Calculated properties

Formula, Symmetry, Method, Result
Rb4U3PuO12, C2/m, r2SCAN+U, maximum sphere-projected spin moment 3.59 μB
Ni2FeV3(PO4)6, P1, r2SCAN+U, maximum sphere-projected spin moment 4.01 μB
Ti4Bi2N, I4/mmm, r²SCAN, maximum sphere-projected spin moment 0.72 μB; relative energy of the lowest-lying non-altermagnetic spin structure (lowest altermagnet taken as zero) -6.0 meV per magnetic atom
Sr6Rh5O15, R32, r²SCAN, maximum sphere-projected spin moment 0.49 μB